Compound & Symmetry & System & Functional & Result \\
\hline
NbRb$_3$SeTe$_3$ & No. 160 & - & r²SCAN+rVV10 & E_above_hull 34 meV/atom; cohesive energy E$_c$ 3.48 eV per atom; ρ 4.18 g/cm^3; E$_{form}$ (SOC) -1.041 eV per atom \\
Cs3PbIn3Br8 & R-3m & - & r²SCAN+rVV10 & In 5s-band center vs. VBM (occupied states) -2.19 eV; In 5p orbital occupancy per atom 0.8; Br 4p orbital occupancy per atom 5.5; Br 4p-band center vs. VBM (occupied states) -2.05 eV \\
Cl$_4$I$_2$Rb$_2$Te & No. 87 & at the lattice parameters of Cs$_2$TeCl$_4$I$_2$ & sX-LDA & theoretical min. direct gap 2.253 eV \\
CsO$_3$Sb & No. 148 & - & HSE06 & theoretical direct gap E$_g$^dir 4.57 eV; theoretical band gap with SOC 4.38 eV; theoretical E$_g$^dir (with SOC) 4.55 eV \\